Calculations on the (001) facet of In2TiO5 (indium titanate) (space group #62) (O termination above O and Ti) with DFT-r2SCAN yield a position of filled surface states above the valence band edge of 0.43 eV and an isotropic surface stress f (tensile positive) of 1.4 N/m.
With DFT-r2SCAN, we obtain for the (11-2) surface of La2Si3O9 (space group C2/m) (ending in O over O and 2 O) a position of filled surface states above the valence band edge of 0.37 eV, an energy separation of unfilled surface states below the conduction-band bottom of 0.11 eV and an isotropic surface stress f (tensile positive) of 0.7 N/m.
With DFT-r2SCAN, we obtain for the (001) surface of Mg2Si2AsP3 (space group C2) (ending in half a plane of As over Mg) a position of filled surface states above the valence band edge of 0.45 eV and an isotropic surface stress f (tensile positive) of 2.6 N/m.
With DFT-r2SCAN, we obtain for the Ca2ScRuO6 (010) surface (space group #14) (O termination above O and Ca) a position of filled surface states above the valence band edge of 0.20 eV and an isotropic surface stress f (tensile positive) of 0.1 N/m.
With r2SCAN+U, we obtain for the UV3O10 (001) surface (space group #2) (O termination above O) a position of filled surface states above the valence band edge of 0.52 eV and an isotropic surface stress f (tensile positive) of 1.1 N/m.
With DFT-r2SCAN, we obtain for the (211) surface of MgIn2S4 (space group Fd-3m) (ending in half a plane of In2S4 over S) a position of filled surface states above the valence band edge of 1.69 eV and an isotropic surface stress f (tensile positive) of -0.9 N/m.
Calculations on the (100) facet of vlodavetsite (Ca2Al(SO4)2ClF2·4H2O) (2 H (out of O2H2) termination above O, 2 O (out of O2H2) and 2 H) with DFT-r2SCAN yield a position of filled surface states above the valence band edge of 0.31 eV and an isotropic surface stress f (tensile positive) of 0.6 N/m.
Calculations on the argyrodite Ag7PS6 (110) surface (AgS2 termination above 2 Ag) with DFT-r2SCAN yield a position of filled surface states above the valence band edge of 0.19 eV and an isotropic surface stress f (tensile positive) of -0.1 N/m.
Calculations on the PdScF6 (010) surface (space group #2) (F termination above 2 F) with DFT-r2SCAN yield a position of filled surface states above the valence band edge of 0.15 eV, an energy separation of unfilled surface states below the conduction-band bottom of 0.17 eV and an isotropic surface stress f (tensile positive) of 0.2 N/m.
Calculations on the (101) surface of SrNdCuS3 (space group Pnma) (ending in Cu over S and S) with DFT-r2SCAN (remark: 4f levels left out) yield a position of filled surface states above the valence band edge of 0.92 eV and an isotropic surface stress f (tensile positive) of 0.2 N/m.
Calculations on the (40-1) facet of MgB2O4 (magnesium metaborate) (space group #15) (O termination above BO) with DFT-r2SCAN yield a position of filled surface states above the valence band edge of 0.56 eV, an energy separation of unfilled surface states below the conduction-band bottom of 1.42 eV and an isotropic surface stress f (tensile positive) of 0.2 N/m.
With DFT-r2SCAN, we obtain for the (001) surface of Gd3RuO7 (space group Cmcm) (ending in half a plane of O over half a plane of GdRu, half a plane of O and Gd2O3) a position of filled surface states above the valence band edge of 0.34 eV and an isotropic surface stress f (tensile positive) of 0.5 N/m.
With r2SCAN+rVV10, we obtain for the (130) facet of NiPSe3 (nickel phosphorus triselenide) (space group #12) (2 Se termination above Se) a position of filled surface states above the valence band edge of 0.17 eV, an energy separation of unfilled surface states below the conduction-band bottom of 0.61 eV and an isotropic surface stress f (tensile positive) of 1.1 N/m.
Calculations on the Na2CrO4·4H2O (011) surface (space group #14) (H termination above a half layer of O, a half layer of O, H, NaH2 and OH2) with DFT-r2SCAN yield a position of filled surface states above the valence band edge of 0.91 eV and an isotropic surface stress f (tensile positive) of 0.1 N/m.
Calculations on the Ba3In2O6 (103) surface (space group #139) (Ba termination above 2 O) with DFT-r2SCAN yield a position of filled surface states above the valence band edge of 0.26 eV, an energy separation of unfilled surface states below the conduction-band bottom of 0.50 eV and an isotropic surface stress f (tensile positive) of 0.5 N/m.
With DFT-r2SCAN, we obtain for the (100) facet of K2CrO4 (potassium chromate) (space group #62) (K termination above 3 O, Cr and KO) a position of filled surface states above the valence band edge of 0.66 eV and an isotropic surface stress f (tensile positive) of 0.2 N/m.